Crystal  Space group  Case  Theory  Remark  Result  measured
fluorite-type CoSi$_2$  #225  -  DFT-PBEsol  -  mean coefficient of linear thermal expansion at room temperature 8.091 ppm/K; Grüneisen parameter at room temperature 1.679; isobaric heat capacity C$_p$ at room temperature 64.62 J/(mol K); S(298.15 K) 60.78 J/(mol K)  linear thermal expansion coefficient 10.04 10⁻⁶/K, heat capacity 15.62 cal/(mol K) (293 K), standard entropy 15.3 cal/(mol K) (CaF2 type, 298 K)
rhombohedral Ni$_3$Se$_2$  -  -  PBEsol+DMFT  -  electronic specific heat coefficient 8.615 mJ/(mol K²)  -
La$_{12}$Ni$_6$Pb  #204  -  r2SCAN, harmonic, at constant volume  -  harmonic heat capacity at 298 K by r2SCAN 467 J/(mol K)  -
Cs2NaVF6  C2/m  -  r2SCAN+U  -  C$_V$ at 50 K 70 J/(mol K); C$_V$ at 100 K 135 J/(mol K); C$_V$ at 200 K 198 J/(mol K); C$_V$ at 298 K 222 J/(mol K); C$_V$ at 600 K 242 J/(mol K); C$_V$ at 1000 K 247 J/(mol K)  -
TiPt$_7$BeSi  #107  -  a learned potential, harmonic, at constant volume, without any electrons' part, on a structure that the potential relaxed and DFT didn't  -  harmonic heat capacity at 298 K by a learned potential 227 J/(mol K)  -
CePtSnH2  P63/mmc  -  DFT (r2SCAN)  -  E above hull 0.0 meV/atom; cohesion energy 4.30 eV per atom; N(E$_F$) 0.35 per eV per atom; band-structure Sommerfeld coefficient γ$_{band}$ 4.15 mJ/(mol K²); ρ$_{calc}$ 9.71 g/cm³; formation energy with SOC -0.781 eV per atom  -
Cu$_2$RhCo$_4$Ni  #123  -  PBEsol+DMFT  -  electronic specific heat coefficient 122.72 mJ/(mol K²)  -
CaNiGa2  Cmcm  -  DFT (r2SCAN)  -  E above hull 5 meV/atom; cohesion energy 3.63 eV per atom; N(E$_F$) 0.45 per eV per atom; band-structure Sommerfeld coefficient γ$_{band}$ 4.20 mJ/(mol K²); ρ$_{calc}$ 5.51 g/cm³  -
(100) TaCoNi surface  #107  t$_{film}$ = 4.7 Å  PBEsol+DMFT  -  electronic specific heat coefficient 21.645 mJ/(mol K²)  -
AgCuPS$_4$  #82  -  DFT (r2SCAN)  -  C$_V$ at 50 K 51.1 J/(mol K); C$_V$ at 100 K 92.4 J/(mol K); C$_V$ at 200 K 135.8 J/(mol K); C$_V$ at 298 K 153.3 J/(mol K); C$_V$ at 600 K 168.7 J/(mol K); C$_V$ at 1000 K 172.2 J/(mol K)  -
Sc$_2$ZrZn  #123  -  DFT (r2SCAN)  -  E above hull 33 meV/atom; cohesion energy 4.00 eV per atom; N(E$_F$) 0.92 per eV per atom; band-structure Sommerfeld coefficient γ$_{band}$ 8.64 mJ/(mol K²); ρ$_{calc}$ 4.83 g/cm³  -
ordered Ta$_{1.5}$Nb$_{0.5}$Se  #99  -  r2SCAN+rVV10  -  E above hull 7 meV/atom; cohesion energy 6.78 eV per atom; N(E$_F$) 0.58 per eV per atom; band-structure Sommerfeld coefficient γ$_{band}$ 4.11 mJ/(mol K²); ρ$_{calc}$ 11.65 g/cm³; formation energy with SOC -0.582 eV per atom  -
La$_3$Pd$_4$Si$_4$  #71  -  DFT (r2SCAN)  -  E above hull 0.0 meV/atom; cohesion energy 5.25 eV per atom; N(E$_F$) 0.68 per eV per atom; band-structure Sommerfeld coefficient γ$_{band}$ 17.7 mJ/(mol K²); ρ$_{calc}$ 7.02 g/cm³  -
Ba$_3$Pd$_4$Bi$_2$  #12  -  r2SCAN+rVV10  -  E above hull 50 meV/atom; cohesion energy 4.02 eV per atom; N(E$_F$) 0.21 per eV per atom; band-structure Sommerfeld coefficient γ$_{band}$ 4.50 mJ/(mol K²); ρ$_{calc}$ 8.36 g/cm³; formation energy with SOC -0.708 eV per atom  -
SrMnIrGe$_2$  #119  -  DFT (r2SCAN)  -  E above hull 26 meV/atom; cohesion energy 4.58 eV per atom; N(E$_F$) 0.36 per eV per atom; band-structure Sommerfeld coefficient γ$_{band}$ 4.20 mJ/(mol K²); ρ$_{calc}$ 8.31 g/cm³; formation energy with SOC -0.591 eV per atom  -
Ti$_3$Ir$_2$Si$_3$  #63  -  DFT (r2SCAN)  -  E above hull 82 meV/atom; cohesion energy 6.21 eV per atom; N(E$_F$) 0.60 per eV per atom; band-structure Sommerfeld coefficient γ$_{band}$ 11.36 mJ/(mol K²); ρ$_{calc}$ 8.58 g/cm³; formation energy with SOC -0.914 eV per atom  -
CaMgSn  #129  -  DFT-PBEsol  -  lowest Γ-point phonon frequency excluding acoustic modes (imaginary reported as negative) 76.61 1/cm; mean coefficient of linear thermal expansion at room temperature 16.57 ppm/K; CTE perpendicular to c at room temperature 17.03 ppm/K; α$_c$ at room temperature 15.64 ppm/K; Grüneisen parameter at room temperature 1.426; isobaric heat capacity C$_p$ at room temperature 73.23 J/(mol K)  -
Mo$_2$Co$_5$Rh  #38  -  DFT (r2SCAN)  -  E above hull 105 meV/atom; cohesion energy 4.98 eV per atom; N(E$_F$) 0.58 per eV per atom; band-structure Sommerfeld coefficient γ$_{band}$ 10.88 mJ/(mol K²); ρ$_{calc}$ 10.16 g/cm³  -
Bi2NiRhO8  P2/m  -  r2SCAN+U  -  E above hull 73 meV/atom; N(E$_F$) 0.16 per eV per atom; band-structure Sommerfeld coefficient γ$_{band}$ 4.4 mJ/(mol K²); ρ$_{calc}$ 8.12 g/cm³; formation energy with SOC -0.927 eV per atom  -
Ni$_2$Pt  #62  -  DFT (r2SCAN)  -  E above hull 23 meV/atom; cohesion energy 5.08 eV per atom; N(E$_F$) 0.69 per eV per atom; band-structure Sommerfeld coefficient γ$_{band}$ 4.86 mJ/(mol K²); ρ$_{calc}$ 13.84 g/cm³; formation energy with SOC -0.076 eV per atom  -
(001) Ti$_2$Rh surface  #139  t$_{film}$ = 4.8 Å  PBEsol+DMFT  -  electronic specific heat coefficient 12.252 mJ/(mol K²)  -
CuIrI$_6$  #12  -  PBEsol+DMFT  -  electronic specific heat coefficient 17.872 mJ/(mol K²)  -
Ca2MnF6  P-3m1  -  r2SCAN+U, quasi-harmonic to first order, at constant pressure, with the electrons' part, if any  -  heat capacity at constant pressure at room temperature (r2SCAN+U) 207.0 J/(mol K)  -
Pd4CuSn  C2/m  -  DFT (r2SCAN)  -  E above hull 53 meV/atom; cohesion energy 4.25 eV per atom; N(E$_F$) 0.38 per eV per atom; band-structure Sommerfeld coefficient γ$_{band}$ 5.46 mJ/(mol K²); ρ$_{calc}$ 11.09 g/cm³; formation energy with SOC -0.317 eV per atom  -
Sc$_2$Fe$_3$Sn  #194  -  DFT (r2SCAN)  -  E above hull 93 meV/atom; cohesion energy 4.49 eV per atom; N(E$_F$) 0.35 per eV per atom; band-structure Sommerfeld coefficient γ$_{band}$ 4.98 mJ/(mol K²); ρ$_{calc}$ 6.31 g/cm³; formation energy with SOC -0.270 eV per atom  -
Cu$_3$Co  #47  -  PBEsol+DMFT  -  electronic specific heat coefficient 39.544 mJ/(mol K²)  -
MoInO$_4$  #109  -  PBEsol+DMFT  -  electronic specific heat coefficient 14.880 mJ/(mol K²)  -
a-In$_{0.55}$Ga$_{0.17}$Zn$_{0.17}$Si$_{0.11}$O$_x$  -  -  r2SCAN+rVV10  a learned potential made the glass  vibrational entropy at room temperature 2.54 k_B per atom; zero-point energy (ZPE) 67.2 meV/atom  -
ScZr$_2$Ru$_4$Al  #166  -  DFT (r2SCAN)  -  E above hull 9 meV/atom; cohesion energy 6.24 eV per atom; N(E$_F$) 0.46 per eV per atom; band-structure Sommerfeld coefficient γ$_{band}$ 8.64 mJ/(mol K²); ρ$_{calc}$ 8.53 g/cm³  -
La$_2$Mg$_2$Ni$_{15}$  #166  -  DFT (r2SCAN)  -  E above hull 53 meV/atom; cohesion energy 4.42 eV per atom; N(E$_F$) 0.82 per eV per atom; band-structure Sommerfeld coefficient γ$_{band}$ 36.9 mJ/(mol K²); ρ$_{calc}$ 7.95 g/cm³  -
ordered NiIn$_{0.5}$Ga$_{0.5}$  #123  -  DFT (r2SCAN)  -  E above hull 74 meV/atom; cohesion energy 3.88 eV per atom; N(E$_F$) 0.42 per eV per atom; band-structure Sommerfeld coefficient γ$_{band}$ 2.00 mJ/(mol K²); ρ$_{calc}$ 9.25 g/cm³  -
Ag$_2$Ga$_2$Te$_3$Se  #5  -  r2SCAN+rVV10, harmonic  -  edge wavenumber ratio ν$_{high}$/ν$_{low}$ for the first gap in the r2SCAN lattice vibration spectrum (1 in the absence of a gap) 1.21; zero-point vibrational energy (ZPVE) from the r2SCAN meta-GGA 22.7 meV/atom; r2SCAN vibrational entropy at 298 K 349.6 J/(mol K)  -